{"formula": "Ti5CO2N2", "sg": "R-3m, no. 166", "xc": "DFT (r2SCAN)", "N 2p electron count per atom (filled states)": 4.2, "DOS-weighted average of E − EF over occupied N 2p states [eV]": -5.76}